Computed values

PBEsol+SOC run on PdBaH₆ [R3̄m], lattice parameters set to SrPdH₆ values finished: lowest zone-center optical phonon frequency (negative if imaginary) = 110.9 cm-1